Simulation summary

r2SCAN+U predicts that CeBaI₄ in No. 15 has a density of electronic states at εF of 0.53 per eV per atom.